DFT results

With r²SCAN, we obtain for a-Ni₄₈B₂₉P₂₃ (remark: a learned potential made the glass; this method failed its lab check) a total thermal conductivity k (100 K) of 1.59 W/m-K, a total thermal conductivity k (150 K) of 2.28 W/m-K, a total thermal conductivity k (200 K) of 2.94 W/m-K, a total thermal conductivity k (250 K) of 3.57 W/m-K, a total thermal conductivity k (400 K) of 5.41 W/m-K and a total thermal conductivity k (500 K) of 6.63 W/m-K. Calculations on amorphous Cu₇₄Ti₂₆ alloy with r²SCAN (remark: a learned potential made the glass; some cells are partly ordered; this method failed its lab check) yield a total thermal conductivity k (100 K) of 2.06 W/m-K, a total thermal conductivity k (150 K) of 2.92 W/m-K, a total thermal conductivity k (200 K) of 3.72 W/m-K, a total thermal conductivity k (250 K) of 4.50 W/m-K, a total thermal conductivity k (400 K) of 6.82 W/m-K and a total thermal conductivity k (500 K) of 8.37 W/m-K. With r²SCAN, we obtain for amorphous Mg₇₀Zn₂₇Au₃ alloy (remark: a learned potential made the glass; this method failed its lab check) a total thermal conductivity k (100 K) of 5.70 W/m-K, a total thermal conductivity k (150 K) of 8.35 W/m-K, a total thermal conductivity k (200 K) of 10.9 W/m-K, a total thermal conductivity k (250 K) of 13.4 W/m-K, a total thermal conductivity k (400 K) of 20.7 W/m-K and a total thermal conductivity k (500 K) of 25.5 W/m-K. With r²SCAN, we obtain for amorphous W₇₆Si₂₄ alloy (remark: a learned potential made the glass; this method failed its lab check) a total thermal conductivity k (100 K) of 1.93 W/m-K, a total thermal conductivity k (150 K) of 2.73 W/m-K, a total thermal conductivity k (200 K) of 3.49 W/m-K, a total thermal conductivity k (250 K) of 4.24 W/m-K, a total thermal conductivity k (400 K) of 6.48 W/m-K and a total thermal conductivity k (500 K) of 7.99 W/m-K.